GGA-PBEsol predicts that TaPtCu4 in F-43m has an enthalpy of formation of -0.2 eV atom⁻¹. r²SCAN predicts that Sc2Au2Sn in P4/mbm, #127 has an enthalpy of formation of -0.8 eV atom⁻¹.